First-principles data

We ran r2SCAN on BaZrTe3 (space group Pnma) (temperature: 300) and found that its highest principal lattice thermal conductivity (LTC) at 300 K from an r2SCAN phonon BTE calculation is 1.18 W/m·K, its minimum over directions of the lattice thermal conductivity κ_l at 300 K from r2SCAN Boltzmann transport is 0.87 W/m·K, its max/min LTC anisotropy at 300 K (DFT-r2SCAN + BTE) is 1.36, its average lattice thermal conductivity κ_L at 300 K without isotope scattering (Boltzmann transport equation, r2SCAN) is 1.05 W/m·K, its mean phonon Γ/ω (r2SCAN, 300 K) is 4.7 % and its r2SCAN coherence fraction κ_C/(κ_P + κ_C) at 300 K is 30 %.

When scheelite-type CaZnF₄ (temperature: 300) is calculated with r2SCAN, the highest principal lattice thermal conductivity (LTC) at 300 K from an r2SCAN phonon BTE calculation is 2.46 W/m·K, the average lattice thermal conductivity κ_L at 300 K without isotope scattering (Boltzmann transport equation, r2SCAN) is 2.23 W/m·K, the four-phonon scattering fraction for heat-carrying modes at 300 K from the Boltzmann transport equation with r2SCAN is 19 % and the phonon mean-free-path at a normalised accumulated thermal conductivity of 0.5 at 300 K (Peierls–Boltzmann equation, r²SCAN) is 4.3 nm.

We ran r2SCAN on cubic boron arsenide (temperature: 300) and found that its highest principal lattice thermal conductivity (LTC) at 300 K from an r2SCAN phonon BTE calculation is 1409.03 W/m·K, its average lattice thermal conductivity κ_L at 300 K without isotope scattering (Boltzmann transport equation, r2SCAN) is 1655.95 W/m·K, its four-phonon scattering fraction for heat-carrying modes at 300 K from the Boltzmann transport equation with r2SCAN is 24 %, its phonon mean-free-path at a normalised accumulated thermal conductivity of 0.5 at 300 K (Peierls–Boltzmann equation, r²SCAN) is 1303.7 nm, its r2SCAN-BTE κ_l ∥ a at 300 K is 1409.03 W/m·K and its r2SCAN lattice thermal conductivity κ_L in the b direction at 300 K from the phonon Boltzmann equation is 1409.03 W/m·K. Experimentally, it has a thermal conductivity of 1000 W/(m K).

We ran r2SCAN on Cs2CaSnO4 (space group P21/m) (temperature: 300) and found that its highest principal lattice thermal conductivity (LTC) at 300 K from an r2SCAN phonon BTE calculation is 1.29 W/m·K, its average lattice thermal conductivity κ_L at 300 K without isotope scattering (Boltzmann transport equation, r2SCAN) is 1.17 W/m·K, its four-phonon scattering fraction for heat-carrying modes at 300 K from the Boltzmann transport equation with r2SCAN is 18 % and its phonon mean-free-path at a normalised accumulated thermal conductivity of 0.5 at 300 K (Peierls–Boltzmann equation, r²SCAN) is 7.5 nm.

We ran r2SCAN on NdTaO4 (space group C2/c) (temperature: 300) and found that its highest principal lattice thermal conductivity (LTC) at 300 K from an r2SCAN phonon BTE calculation is 4.97 W/m·K, its average lattice thermal conductivity κ_L at 300 K without isotope scattering (Boltzmann transport equation, r2SCAN) is 4.29 W/m·K, its four-phonon scattering fraction for heat-carrying modes at 300 K from the Boltzmann transport equation with r2SCAN is 8 % and its phonon mean-free-path at a normalised accumulated thermal conductivity of 0.5 at 300 K (Peierls–Boltzmann equation, r²SCAN) is 15.8 nm.

When 2H-copper scandium oxide (space group P6₃/mmc) (temperature: 300) is calculated with r2SCAN, the highest principal lattice thermal conductivity (LTC) at 300 K from an r2SCAN phonon BTE calculation is 30.69 W/m·K, the minimum over directions of the lattice thermal conductivity κ_l at 300 K from r2SCAN Boltzmann transport is 20.47 W/m·K, the max/min LTC anisotropy at 300 K (DFT-r2SCAN + BTE) is 1.50, the average lattice thermal conductivity κ_L at 300 K without isotope scattering (Boltzmann transport equation, r2SCAN) is 24.49 W/m·K, the average phonon linewidth-to-frequency ratio at 300 K from the Boltzmann transport equation with r2SCAN is 1.4 % and the fractional contribution of intermode tunnelling to κ_ph at T = 300 K from the phonon Boltzmann equation in r2SCAN is 1 %.

We ran r2SCAN on CsGaOBr2 (space group Pbcm) (temperature: 300) and found that its highest principal lattice thermal conductivity (LTC) at 300 K from an r2SCAN phonon BTE calculation is 1.38 W/m·K, its average lattice thermal conductivity κ_L at 300 K without isotope scattering (Boltzmann transport equation, r2SCAN) is 0.75 W/m·K, its four-phonon scattering fraction for heat-carrying modes at 300 K from the Boltzmann transport equation with r2SCAN is 17 % and its phonon mean-free-path at a normalised accumulated thermal conductivity of 0.5 at 300 K (Peierls–Boltzmann equation, r²SCAN) is 3.9 nm.

We ran r2SCAN on RaGa₂S₄ (space group Cccm) (temperature: 300) and found that its highest principal lattice thermal conductivity (LTC) at 300 K from an r2SCAN phonon BTE calculation is 7.72 W/m·K, its smallest principal value of the lattice thermal conductivity tensor at 300 K calculated with the r²SCAN functional is 2.24 W/m·K, its r2SCAN anisotropy ratio (max/min) of the lattice thermal conductivity κ_L at 300 K is 3.4, its average lattice thermal conductivity κ_L at 300 K without isotope scattering (Boltzmann transport equation, r2SCAN) is 4.17 W/m·K, its mean phonon Γ/ω (r2SCAN, 300 K) is 2.3 % and its fractional contribution of intermode tunnelling to κ_ph at T = 300 K from the phonon Boltzmann equation in r2SCAN is 3 %.

When 2H-LiTaS₂ (temperature: 300) is calculated with r2SCAN, the highest principal lattice thermal conductivity (LTC) at 300 K from an r2SCAN phonon BTE calculation is 18.43 W/m·K, the smallest principal value of the lattice thermal conductivity tensor at 300 K calculated with the r²SCAN functional is 2.30 W/m·K, the r2SCAN anisotropy ratio (max/min) of the lattice thermal conductivity κ_L at 300 K is 8.0, the average lattice thermal conductivity κ_L at 300 K without isotope scattering (Boltzmann transport equation, r2SCAN) is 13.16 W/m·K, the mean phonon Γ/ω (r2SCAN, 300 K) is 1.5 % and the fractional contribution of intermode tunnelling to κ_ph at T = 300 K from the phonon Boltzmann equation in r2SCAN is 1 %.

When BePdS₂ (space group P4̄m2) (temperature: 300) is calculated with r2SCAN, the highest principal lattice thermal conductivity (LTC) at 300 K from an r2SCAN phonon BTE calculation is 46.43 W/m·K, the minimum over directions of the lattice thermal conductivity κ_l at 300 K from r2SCAN Boltzmann transport is 15.43 W/m·K, the max/min LTC anisotropy at 300 K (DFT-r2SCAN + BTE) is 3.01, the average lattice thermal conductivity κ_L at 300 K without isotope scattering (Boltzmann transport equation, r2SCAN) is 39.27 W/m·K, the average phonon linewidth-to-frequency ratio at 300 K from the Boltzmann transport equation with r2SCAN is 0.4 % and the fractional contribution of intermode tunnelling to κ_ph at T = 300 K from the phonon Boltzmann equation in r2SCAN is 0.0 %.

When trigonal lithium hexafluorozirconate (temperature: 300) is calculated with r2SCAN, the highest principal lattice thermal conductivity (LTC) at 300 K from an r2SCAN phonon BTE calculation is 4.12 W/m·K, the average lattice thermal conductivity κ_L at 300 K without isotope scattering (Boltzmann transport equation, r2SCAN) is 3.61 W/m·K, the four-phonon scattering fraction for heat-carrying modes at 300 K from the Boltzmann transport equation with r2SCAN is 12 % and the phonon mean-free-path at a normalised accumulated thermal conductivity of 0.5 at 300 K (Peierls–Boltzmann equation, r²SCAN) is 6.6 nm.

We ran r2SCAN+rVV10 on LiSi₂P₅ (space group C2/m) (temperature: 300) and found that its highest principal lattice thermal conductivity (LTC) at 300 K from an r2SCAN phonon BTE calculation is 12.03 W/m·K, its lattice thermal conductivity along the least conductive direction at 300 K (dispersion-corrected r2SCAN) is 1.34 W/m·K, its κ_L,max/κ_L,min (r2SCAN+vdW, 300 K) is 9.0, its average lattice thermal conductivity κ_L at 300 K without isotope scattering (Boltzmann transport equation, r2SCAN) is 5.15 W/m·K, its r2SCAN+vdW average phonon linewidth-to-frequency ratio at 300 K is 2.4 % and its fractional contribution of intermode tunnelling to κ_ph at T = 300 K from the phonon Boltzmann equation in r2SCAN is 4 %.